Simulation summary

- ScInGaAl (Pmmm): HSE06 unit-cell volume 75.80 Å³, number of formula units Z 1, volume per atom 18.95 Å³
- AuBrClNa (R3m): MACE-MPA-0 (machine-learned potential) unit cell volume (hexagonal axes) 367.5 Å³, number of atoms in the cell 12
- CaMgZn4 (F-43m): r2SCAN unit cell volume 429.1 Å³, number of atoms in the cell 24
- Cl6KTeTl (P42/mmc): PET-OMat-S (machine-learned potential) unit cell volume 559.8 Å³, number of formula units Z 2, volume per atom 31.10 Å³
- ordered Hf0.5Ti0.5O2 (R-3m): PBE conventional cell volume (hexagonal axes) 184.4 Å³, number of atoms in the cell 18
- C10H14INO3 (P-1): r2SCAN+rVV10 unit cell volume (58 atoms) 552.7 Å³
- calcium tantalum oxynitride (Pmc21): r2SCAN unit cell volume 245.4 Å³, number of formula units Z 4
- gold monocyanide (P6mm): r2SCAN+rVV10 unit cell volume (3 atoms) 48.57 Å³
- InNd2Te (Cmcm): r2SCAN+rVV10 volume of the conventional unit cell (Z = 4) 499.4 Å³, volume per atom 31.21 Å³
- AuC2GeHf4 (P-6m2): PET-OMAD-S (machine-learned potential) volume of the unit cell (8 atoms) 126.4 Å³
- Co (Im-3m): r2SCAN unit-cell volume 21.92 Å³, number of atoms in the cell 2
- CoCuTe2 (P3m1): r2SCAN+rVV10 conventional cell volume 84.28 Å³, number of formula units Z 1, volume per atom 21.07 Å³